{"formula": "Lu₂ZnO₄ (lutetium zinc oxide)", "sg": "C2/m", "xc": "hybrid DFT (HSE06)", "calculated direct band gap [eV]": 4.40, "calculated Eg (with SOC) [eV]": 4.35}
{"formula": "Cs₂La₂CeS₆ (cesium lanthanum cerium sulfide)", "sg": "C2/m", "case": "temperature: 300 K", "xc": "r2SCAN+rVV10", "cubic anharmonic force as a percentage of the harmonic force at classical thermal displacements": 20, "percentage of the inverse lifetime of heat-carrying phonons due to four-phonon collisions": 10, "100 × κC/(κP + κC)": 5}
{"formula": "Ti₂PtNiGe₂ (titanium platinum nickel germanide)", "sg": "R3m", "xc": "DFT (r2SCAN)", "remark": "doubtful: two programs disagree under PBEsol", "electron band mass [mₑ]": 2.52}
{"formula": "BaLa₂ZnO₅ (barium lanthanum zinc oxide)", "sg": "I4/mcm", "case": "Ba vacancy defect, optimal growth conditions for forming the defect", "xc": "r2SCAN with HSE06 band edges", "remark": "further charges may be stable", "formation energy with the Fermi level at midgap [eV]": 0.29}
{"formula": "Mn-Pd-Au compound MnPd₂Au", "sg": "P4/mmm", "xc": "DFT (PBEsol)", "a-axis resistivity at 300 K [μΩ-cm]": 3.7, "c-axis resistivity at 300 K [μΩ-cm]": 3.6}
{"formula": "KCu₂F₅ (potassium copper fluoride)", "sg": "Imma", "xc": "r2SCAN+U", "heat of formation [eV atom⁻¹]": -2.17}
{"formula": "Al₅C₃N", "sg": "P6₃/mmc", "xc": "DFT (r2SCAN)", "maximum Pockels coefficient r_max [pm/V]": 0.00, "maximum n³r [pm/V]": 0.00, "largest n³r divided by the dielectric constant along the field [pm/V]": 0.00}
{"formula": "a-Al₂O₃/crystalline Nb₃YN₄ interface, with 7 O/nm² at the interface", "xc": "r2SCAN with HSE06 band edges", "remark": "a learned potential made the glass; doubtful", "φBp [eV]": 3.024}